Calculated properties

Crystal, Symmetry, Method, Remark, Result
vanadium molybdenum germanide VMo5Ge2, "P-4m2, no. 115", DFT-PBEsol, -, conventional cell volume 116.0 Å³; number of atoms in the cell 8; volume per atom 14.50 Å³
famatinite InGa3As4, -, PET-MAD-S 1.6 (machine-learned potential), -, conventional cell volume (16 atoms) 386.6 Å³
Co3PtMn4 intermetallic, "Im-3m, no. 229", HISS, doubtful, conventional cell volume 237.6 Å³; number of formula units Z 2
RbGaO2, I-42d, MACE-MPA-0 (machine-learned potential), -, conventional cell volume 271.8 Å³; number of atoms in the cell 16
BiSBr, P21/m, optB88-vdW, -, conventional cell volume 184.5 Å³; number of atoms in the cell 6
Heusler Rh2MnGe, Fm-3m, B3LYP, -, conventional cell volume 230.2 Å³; number of atoms in the cell 16; volume per atom 14.39 Å³
calcium osmium oxide CaOsO4, "I41/a, no. 88", DFT-PBEsol, -, conventional cell volume 304.2 Å³; number of formula units Z 4
Al2TeS5, "P1, no. 1", r2SCAN+rVV10, -, conventional cell volume (32 atoms) 770.2 Å³
chalcopyrite MgGeP2, -, DFT-r2SCAN, -, conventional cell volume 352.8 Å³; number of formula units Z 4
Ba7Ag2Au2 intermetallic, "Imm2, no. 44", DFT-r2SCAN, -, conventional cell volume 928.0 Å³; number of formula units Z 2
rubidium cadmium germanide Rb2CdGe, "Cmcm, no. 63", DFT-HSE06, -, conventional cell volume 613.6 Å³; number of atoms in the cell 16
Ag3CuNi2Sn2 intermetallic, "P-4m2, no. 115", SevenNet-l3i5 (machine-learned potential), doubtful: it relaxed to a cell whose proportions differ from the given one's by over 8%, conventional cell volume (Z = 1) 130.0 Å³; volume per atom 16.25 Å³